First-principles data

r2SCAN run on Zr2CS MAX phase (P63/mmc) finished: electron phonon coupling lambda = 0.16, three lowest branches share of lambda = 15 %, superconducting temperature = 0.00 K, superconducting temperature anisotropic = 0.00 K, Sommerfeld coefficient with phonon enhancement = 1.8 mJ/(K² mol of formula units), states of both spins at Fermi level = 0.17 per eV per atom
r2SCAN run on PdAuBi2 (P-3m1) finished: electron phonon coupling lambda = 0.55, three lowest branches share of lambda = 45 %, superconducting temperature = 0.80 K, superconducting temperature anisotropic = 0.82 K, superconducting temperature by McMillan's formula = 0.91 K, superconducting temperature by Allen and Dynes formula = 0.93 K